Experimental results

| composition | Sommerfeld coefficient [mJ/(mol K²)], lab-measured |
|---|---|
| URu2Si2 (I4/mmm, ThCr2Si2 type) | 65.5 |
| ScC | 6 |
| Zr | 2.785 |
| NbC0.91 (Fm-3m, B1 (NaCl type)) | 2.52 |
| CsC8 | 5.679 |
| LaNi2Cu3 (polycrystal) | 8.58 |
| YBa2(Cu0.91Fe0.09)3O7.1 (powder, tetragonal, linear term in superconducting sample) | 73 |
| Cs (rough value) | 3.22 |
| YBa2Cu2.73Fe0.27O7.13 (tetragonal, superconducting sample, linear region of Cp/T vs T^2) | 73 |
| USnPd (P63/mmc, CaIn2 type) | 4.29 |
| U0.85La0.15Al2 (Fd-3m, MgCu2 type (C15), spin-fluctuation enhanced, fit including T^3 ln T term) | 238.29 |
| Ti0.630Nb0.370 (Im-3m, bcc, beta-annealed and quenched) | 11.1 |